Computed values

According to DFT-HSE06, substitutional titanium on the gallium site in β-gallium sesquioxide [No. 12] (4i position, fractional coordinates 0.34, 0, 0.19) (remark: further charges may be stable) has a relaxation energy for hole capture in charge state 0 of 1.00 eV, a mean phonon energy ħω for hole capture at q = 0 of 76 meV, a lower-bound estimate of the Huang–Rhys parameter S for hole trapping in charge state 0 of 13.3, a classical NMP hole-capture barrier (initial charge state 0) of 1.50 eV and a luminescence band maximum for radiative capture of a hole by the defect with charge 0 of 2.46 eV.

At the DFT-r2SCAN level, Sr2Pt3Si5 [Ibam] shows an orbital-resolved DOS at EF for Sr 4d (eV⁻¹ per Sr atom) of 0.26, an orbital-resolved DOS at EF for Pt 5d (eV⁻¹ per Pt atom) of 0.17 and an orbital-resolved DOS at EF for Si 3p (eV⁻¹ per Si atom) of 0.27.